Calculated properties

We ran DFT (r2SCAN) on Mg₁₄AlSn (Amm2, orthorhombic) and found that its density of states at the Fermi level is 0.39 per eV per atom.
When Pm-3m ErMg(110) on F-43m AlSb(110) is calculated with r2SCAN+rVV10, the shortest interatomic distance across the interface is 2.79 Å and the interfacial dipole shift is -0.51 eV.
We ran r2SCAN+rVV10 on the AgCdGaTe₃ (001) surface (Cm, monoclinic) (outermost layer Te, subsurface Cd and, on the other side, outermost layer Ag, subsurface Te) and found that its γ_avg is 0.48 J/m^2 and its isotropic part of the mean tensile surface stress is 0.0 N/m.
When ScInS₂ (R-3m, rhombohedral) is calculated with DFT (r2SCAN), the maximum polar LO phonon wavenumber is 363 cm^-1.